Computed values

According to HSE06 hybrid DFT, LiBO2 (I-42d) has a total magnetic moment of 0.00 μB/formula unit.
According to r2SCAN meta-GGA, W2B3 (No. 63) has a total magnetic moment of 0.00 μB/formula unit.